Simulation summary

Q: What does r2SCAN + SOC give for CIPS (CuInP2S6) (Cc)?
A: The r2SCAN Eg w/ SOC is 1.90 eV.

Task: estimate the r2SCAN+U result for RbYbCoO3 (Cmcm).
Answer: net spin moment 0.0 μ_B/atom

Q: What does r2SCAN+rVV10 shifted to the HSE06 gap give for NaCaRhCl6 (P-31c)?
A: The lowest photon energy with direct absorption coefficient α_dir ≥ 1 μm⁻¹ is 3.57 eV, the calculated E_onset − Eg is 0.06 eV, the lowest photon energy with direct absorption coefficient α_dir ≥ 10 μm⁻¹ is 3.73 eV, the direct-transition absorption coefficient α(589 nm) is 0.00 per μm and the ideal solar cell efficiency for a 0.5 μm thick absorber with direct absorption only is 1.0 %.

Task: estimate the r2SCAN+rVV10 result for C12H10N2S2Sn (P-1).
Answer: minimum H–C interatomic distance 1.08 angstrom, C–C nearest-neighbor distance 1.39 angstrom, minimum N–S interatomic distance 1.55 angstrom and minimum Sn–C interatomic distance 2.14 angstrom

Q: What does r2SCAN meta-GGA give for SnGeF6 (C2/m)?
A: The r2SCAN Eg w/o SOC is 4.70 eV.

Q: What does DFT-LDA give for Na2LiNiH6 (Fm-3m)?
A: The DOS within ~0.2 eV of EF is 0.250 states/eV per atom.

Q: What does HSE06 hybrid DFT give for the Zr-Zn-Ag-In compound Zr4ZnAg3In4 (Imm2)?
A: The DOS within ~0.4 eV of EF is 0.514 states/eV per atom and the enthalpy of mixing ΔH_mix from the P63/mmc end members ZrAgIn and ZrZnIn is 1.013 meV atom⁻¹.

Q: What does r2SCAN shifted to the HSE06 gap give for K2Mg2Ge2O7 (P-31m)?
A: The lowest photon energy with direct absorption coefficient α_dir ≥ 1 μm⁻¹ is 5.48 eV, the calculated E_onset − Eg is 0.03 eV, the lowest photon energy with direct absorption coefficient α_dir ≥ 10 μm⁻¹ is 6.27 eV, the direct-transition absorption coefficient α(589 nm) is 0.00 per μm and the ideal solar cell efficiency for a 0.5 μm thick absorber with direct absorption only is 0.0 %.

Task: estimate the r2SCAN+D3(BJ) result for the magnesium cadmium zinc sulfide MgCdZn3S5 (R3m) (remark: doubtful: it includes the strain energy of another functional's geometry).
Answer: formation energy per atom -1.1 eV per atom

Q: What does HSE06 hybrid DFT give for In2AlAsSb2 (P3m1) (ε_biax = +1% in the (0001) plane)?
A: The average volume per atom is 31 A^3/atom.

Task: estimate the r2SCAN meta-GGA result for the strontium plutonium zirconium nitride Sr2PuZrN4 (P2/m).
Answer: net spin moment 0.5 μ_B/atom

Q: What does r2SCAN meta-GGA give for the La-Fe-Ni compound LaFeNi4 (P-6m2)?
A: The magnetization is 0.58 T and the spin polarization of the density of states at the Fermi level is -49 %.

Task: estimate the r2SCAN meta-GGA result for the strontium iridium oxide Sr2IrO3 (Immm).
Answer: 5d orbital population per Ir atom (occupied states) 7.4, Ir 5d-band center vs. EF (occupied states) -2.81 eV, 2p orbital population per O atom (occupied states) 5.2 and O 2p-band center vs. EF (occupied states) -4.50 eV

Task: estimate the r2SCAN meta-GGA result for the scandium aluminum oxide Sc3AlO6 (R-3) (600 K).
Answer: single-grain lattice thermal conductivity κl (a axis, 100 nm grain) 6.6 W/(m·K), b-axis lattice thermal conductivity of a single 100 nm grain 6.6 W/(m·K) and lattice thermal conductivity κL of an individual 100 nm crystallite along the c axis 5.5 W/(m·K)

Task: estimate the HSE06 hybrid DFT result for a Sb atom occupying a La site (SbLa) in LaO glass (atomic ratio La:O = 40:60) (average over sites) (remark: this method missed its lab check; a learned potential made the glass).
Answer: vertical defect level above Ev, charge state +1 to +2 1.03 eV, vertical (Franck–Condon) +1 → +2 transition level below the CBM 3.72 eV, vertical defect level above Ev, charge state +1 to 0 3.43 eV, vertical (Franck–Condon) +1 → 0 transition level below the CBM 1.32 eV, vertical defect level above Ev, charge state 0 to +1 0.13 eV and vertical (Franck–Condon) 0 → +1 transition level below the CBM 4.62 eV

Q: What does r2SCAN+rVV10 give for C12H14O5S (P-1)?
A: The effective mass of electrons is 9.50 m₀.

Q: What does HSE06 hybrid DFT give for the Nb-Mo compound NbMo7 (P4/mmm)?
A: The lowest optical-branch frequency at the BZ center (negative for an imaginary mode) is 154.2 cm-1.

Q: What does r2SCAN+U give for K2SrNpF8 (Pmmm)?
A: The net spin moment is 0.2 μ_B/atom.

Q: What does r2SCAN+rVV10 give for the bismuth telluride Bi3Te (Pmmn)?
A: The lightness (L*) is 97, the color coordinate a* is 0.00, the CIELAB b* is 0.00 and the C* is 0.00.

Q: What does r2SCAN meta-GGA give for the holmium platinum silicide HoPt2Si2 (P4/nmm) (remark: metallic, and in good metals electrons carry most of the heat)?
A: The ratio of bulk modulus to shear modulus is 5.06, the longitudinal sound velocity is 4.24 km/s, the transverse acoustic velocity is 1.68 km/s, the Debye velocity is 1.90 km/s, the Debye temperature θD is 220 K and the κL,min is 0.64 W/(m·K).

Task: estimate the r2SCAN+rVV10 result for UC10O2N2H10Cl4 (P-1).
Answer: formation energy per atom -0.6 eV per atom

Task: estimate the r2SCAN meta-GGA result for the Ti-Au-Ga compound TiAuGa2 (P4/mmm).
Answer: ρ_calc 10.04 g/cm³, energy above the lowest-energy combination of other phases -2 meV atom⁻¹, cohesive energy 3.87 eV per atom and DOS(EF) 0.46 per eV per atom

Task: estimate the r2SCAN meta-GGA result for the V-Ni-Al compound V3NiAl (P2_1/m).
Answer: magnitude of e²qQ/h at the Al site 0.597 MHz and maximum aluminum nuclear quadrupole resonance (NQR) frequency 0.159 MHz

Q: What does r2SCAN+rVV10 give for a WSTe/WSe2 van der Waals heterostructure?
A: The interface binding energy is 18.14 meV Å⁻², the vdW gap width is 3.745 angstrom and the interface dipole is -0.081 eV.

Q: What does r2SCAN + SOC give for hole carriers in perovskite HoScO3?
A: The Seebeck coefficient (1e+18 cm⁻³ doping, 600 K) is 711 μV/K, the Seebeck coefficient (1e+19 cm⁻³ doping, 600 K) is 513 μV/K, the Seebeck coefficient (1e+20 cm⁻³ doping, 600 K) is 320 μV/K and the Seebeck coefficient (1e+21 cm⁻³ doping, 600 K) is 157 μV/K.

Q: What does r2SCAN shifted to the HSE06 gap give for SrEu(CN2)Cl2 (Cm)?
A: The lowest photon energy with direct absorption coefficient α_dir ≥ 1 μm⁻¹ is 3.41 eV, the calculated E_onset − Eg is 0.18 eV, the lowest photon energy with direct absorption coefficient α_dir ≥ 10 μm⁻¹ is 3.51 eV, the direct-transition absorption coefficient α(589 nm) is 0.00 per μm and the ideal solar cell efficiency for a 0.5 μm thick absorber with direct absorption only is 1.6 %.

Task: estimate the r2SCAN meta-GGA result for the (001) facet of Sc-Ni-Al compound Sc2NiAl8 (P4/mmm) (outermost layer 2 Al, subsurface Ni and, on the other side, outermost layer ScAl, subsurface 2 Al).
Answer: mean surface excess energy per unit area 1.46 J m-2 and isotropic part of the mean tensile surface stress 2.4 N/m

Task: estimate the r2SCAN+rVV10 result for Sr3CaH4Br4 (P4mm).
Answer: conduction-band effective mass parallel to the ab plane 0.45 m₀ and electron mass parallel to the c-axis 0.91 m₀

Task: estimate the HSE06 hybrid DFT result for electrons trapped by the film itself in amorphous Ge2As3Se5 (remark: this method missed its lab check; a learned potential made the glass; often inside a band).
Answer: standard deviation over sites of the vertical charge transition level above the VBM, charge -1 to -2 0.26 eV

Task: estimate the r2SCAN+rVV10 result for CO2 (P42/mnm).
Answer: formation energy per atom -1.4 eV per atom

Q: What does r2SCAN+rVV10 give for Tl2Hg2UI6 (C2/m)?
A: The effective mass of electrons is 19.00 m₀.

Task: estimate the r2SCAN meta-GGA result for Y5RuPt2 (Pbam).
Answer: lightness (L*) 75, color coordinate a* 2, CIELAB b* 1 and C* 2